DFT results

HgZn4Se5 in I-4, light: lamp, lifetime: 1, gap: HSE06, bands: semilocal by a photovoltaic cell's simulation (drift-diffusion, with HSE06's gap and AMSET on r²SCAN's bands) → photovoltaic efficiency η under lamplight 30.8 %, open-circuit photovoltage under lamp light 0.84 V, J_sc/P_in under the lamp 469 mA/W, fill factor under lamp illumination 78 %